First-principles data

Task: estimate the DFT (r2SCAN) result for Sr2NiPt3Si4 (space group P-4m2).
Answer: shear modulus of elasticity 47.1 GPa, Young's modulus E 125 GPa, lateral contraction ratio ν 0.33, density 8.64 g/cm³, bulk modulus B 119 GPa and universal anisotropy index (5G_V/GR + KV/KR − 6) 0.80

Q: What does r2SCAN+rVV10 give for the (103) surface of CdSnAsP (space group I212121)?
A: The surface formation energy is 0.8 J/m2.

Task: estimate the hybrid DFT (HSE06) result for Mg2Sn2As3P (space group C2).
Answer: computed E_gap 1.5 eV

Q: What does r2SCAN + spin-orbit coupling give for Ga2AlSb3 (space group I-4m2) (remark: The undoped crystal's own electrons and holes change the coefficient by 10 μV/K or more up to 10¹⁹ per cm³ at 900 K, and the second set's often at heavier doping and lower temperature too. Those values hang on the gap, and on giving electrons and holes the same relaxation time. r2SCAN usually makes a gap too narrow. HSE06 gives these bands a gap of 0.96 eV)?
A: The thermopower S (undoped, T = 600 K) is -303 uV/K and the thermopower S (undoped, T = 900 K) is -215 uV/K.

Q: What does DFT (r2SCAN) give for In4La3Pt4 (space group Immm, no. 71)?
A: The ε2^inter(3 eV) is 14 and the ε2^inter(5 eV) is 7.5.

Q: What does DFT (r2SCAN) give for Co4GaGe3 (space group R3, no. 146)?
A: The Ge 4s orbital occupancy per atom is 1.4, the normalized first moment of the occupied Ge 4s projected density of states about EF is -9.61 eV, the Ge 4p orbital occupancy per atom is 2.9 and the normalized first moment of the occupied Ge 4p projected density of states about EF is -4.92 eV.

Task: estimate the Boltzmann equation in PET-MAD, on a structure that the potential relaxed and DFT didn't result for BeCu2Se4Si (space group I-42m, no. 121) (temperature: 300).
Answer: average κL at room temperature (MLIP, BTE) 8.27 W/m-K, BTE-calculated κ_latt in the direction of easiest heat flow at room temperature (ML interatomic potential) 8.87 W/m-K, smallest principal value of the MLIP-based BTE lattice thermal conductivity tensor at room temperature 7.06 W/m-K, lattice thermal conductivity anisotropy ratio κ_max/κ_min at room temperature (BTE, machine-learned potential) 1.26, directionally averaged lattice thermal conductivity κL of the isotopically pure crystal at room temperature from the phonon BTE with an ML potential 8.41 W/m-K and mean frequency-normalised phonon linewidth at room temperature from MLIP-based Boltzmann transport 1.45 %

Q: What does DFT (r2SCAN) give for Ru6SnTa5 (space group P2/m, no. 10)?
A: The ρλ figure of merit along the worst transport axis is 28.3 ×10⁻¹⁶ Ω m².

Q: What does DFT (r2SCAN) give for InIr2Y3 (space group P4/mmm, no. 123)?
A: The ρλ figure of merit along the worst transport axis is 17.4 ×10⁻¹⁶ Ω m².

Task: estimate the DFT (r2SCAN) result for Sc3Se4 (space group I4/mmm).
Answer: magnetization M 0.0 μ_B/atom

Q: What does DFT (r2SCAN) give for Ca2LaNbO6 (space group I4/m) (remark: doubtful)?
A: The directionally averaged hole effective mass (harmonic mean) is 1.583 mₑ.

Task: estimate the evGW0@PBEsol result for As2BGa2P (space group Imm2, no. 44).
Answer: computed lowest direct band-gap energy E_dir 1.326 eV